Calculated properties

Compound & Symmetry & Theory & Result & experimental value \\
\hline
intermetallic CaLaCo & P$\bar{3}$m1, no. 164 & DFT-r2SCAN & energy above hull 20 meV/atom; cohesive energy 3.61 eV/atom; states at Fermi level 0.65 per eV per atom; unenhanced Sommerfeld coefficient 4.62 mJ/(mol K²); density 4.08 g/cm³ & - \\
intermetallic YbAg & Pm$\bar{3}$m, no. 221 & DFT-r2SCAN & energy above hull 0.0 meV/atom; cohesive energy 2.79 eV/atom; states at Fermi level 1.02 per eV per atom; unenhanced Sommerfeld coefficient 4.80 mJ/(mol K²); density 9.86 g/cm³; formation energy with spin-orbit coupling -0.353 eV/atom & density = 9.36 g/cm³ (high-temperature form, CsCl type, X-ray density, X-ray diffraction) \\
intermetallic VMnFe & P4/nmm, no. 129 & PBEsol+DMFT & electronic heat capacity coefficient γ 36.54 mJ/(mol K²) & - \\
intermetallic LuRuSn & P4/nmm, no. 129 & PBEsol+DMFT & electronic heat capacity coefficient γ 4.815 mJ/(mol K²) & - \\